First-principles data

At the r2SCAN with HSE06 band edges level, Cr on Y's site in Y4Si2O7S3 in I41/amd (site 16g at 0.17 0.42 0.88) shows a (0/+) charge transition level above the VBM of 0.67 eV, a donor ionization energy (0/+) of 2.87 eV, an acceptor ionization energy (-/0) of 1.84 eV, a (-/0) charge transition level below the CBM of 1.69 eV, a (2-/-) charge transition level above the VBM of 3.43 eV and a (2-/-) charge transition level below the CBM of 0.10 eV.

According to r2SCAN+U, CoGeO3 in C2/c has a Vzz at the Ge nucleus of -10.0 ×10²¹ V/m², an EFG asymmetry parameter η at the Ge site of 0.41, a modulus of the germanium nuclear quadrupole coupling e²Qq/h of 47.4 MHz and a highest nuclear quadrupole resonance frequency of germanium of 7.79 MHz.

According to r2SCAN+U, LiCrMo2O8 in P-1 (at 300 K) has a median mean free path of heat-carrying phonons of 12 nm, a median speed of heat-carrying phonons of 2.6 km/s and a median phonon lifetime (heat-carrying modes) of 3.6 ps.

According to DFT-r2SCAN, Mg6In5Sb in P2/m has a stiffness matrix element C44 of 13.3 GPa, a stiffness matrix element C55 of 18.5 GPa, a stiffness matrix element C66 of 13.5 GPa, a stiffness matrix element C15 of 3.2 GPa, a stiffness matrix element C25 of 1.8 GPa and a stiffness matrix element C35 of 0.7 GPa.

At the DFT-PBEsol level, Sc3MgAg2 in P4/mmm shows a ρλ figure of merit for basal-plane transport of 12.13 10⁻¹⁶ Ω m², a c-axis resistivity scaling figure of merit (ρ0λ) of 11.86 10⁻¹⁶ Ω m², a Poisson's ratio (Voigt–Reuss–Hill average) of 0.314, a longitudinal acoustic velocity (polycrystalline average) of 4.602 km/s, a transverse wave speed cT in a polycrystalline solid of 2.399 km/s and a θD^el of 292.3 K.

At the r2SCAN with spin–orbit coupling level, C10H8Cl3NOS in P-1 shows a valence-band spin splitting Δv of 0.00 meV, a valence-band spin-splitting constant of 0.00 eV Å, an energy separation of the spin-split conduction bands of 0.00 meV and a linear spin-splitting coefficient of the conduction band of 0.00 eV Å.

At the WC level, BaAg2Ga2 in I4/mmm shows a bulk modulus K of 62 GPa.

At the DFT-HSE06 level, KLaW2O8 in C2/m shows a calculated band gap Eg of 5.24 eV.

According to r2SCAN with HSE06 band edges, Mg on As's site in AgMgAsO4 in I-4 (in equilibrium with the phases into which the crystal would decompose) (remark: further charges may be stable) has a formation energy at the VBM for charge state 0 of 6.21 eV, a formation energy at the VBM for charge state -1 of 7.98 eV, a formation energy at the VBM for charge state -2 of 10.96 eV and a formation energy at the VBM for charge state -3 of 15.17 eV.

According to DFT-PBEsol, ordered RuCoCuAl0.5Ga0.5 in P4mm has a V/N of 12.1 Å³ per atom.

At the DFT-r2SCAN level, hexagonal SmPO4 shows a frequency of the highest phonon mode of 1165 cm^-1, a maximum longitudinal phonon frequency at the Gamma point of 1163 cm^-1, an average phonon frequency of 468 cm^-1, a Debye temperature from the mean lattice vibrational frequency of 898 K, a width of the widest forbidden frequency range between phonon bands of 322 cm^-1 and an E_ZPE of 87.1 meV/atom.

At the DFT-r2SCAN level, Sc8Sb in I4/mmm shows a DOS(EF) (with SOC) of 1.13 per eV per atom.

According to DFT-r2SCAN, NbMnAl2 in P4/mmm has a real part of the relative permittivity at 633 nm of -0.65 and an imaginary dielectric function ε2(633 nm) of 21.

At the r2SCAN+rVV10 level, C2/c Cu6Sn5(001) on P63/mmc Tm(10-10) shows a work of separation W_sep of 2.83 J m-2, a minimum atom–atom distance between film and substrate of 2.59 Å and a work function of Cu6Sn5 minus that of Tm of 0.82 eV.

According to DFT-HSE06, the (0001) surface of Pd2Ag7 in P-31m (20.8 Å film) (remark: doubtful: it includes the strain energy of another functional's geometry) has a surface energy of 0.77 J m-2.

At the HSE06 with spin–orbit coupling level, CB electrons in LiYbAlF6 in P-31c shows a thermoelectric power (TEP) at room temperature with doping of 1e+18 per cubic centimetre of -416 μV K⁻¹, a thermoelectric power (TEP) at room temperature with doping of 1e+19 per cubic centimetre of -223 μV K⁻¹ and a thermoelectric power (TEP) at room temperature with doping of 1e+20 per cubic centimetre of -73 μV K⁻¹.